We ran PET-OMat-S (machine-learned potential) on Ni2CuAl2 (space group P3m1) and found that its cell volume V (Z = 1) is 66.82 Å³.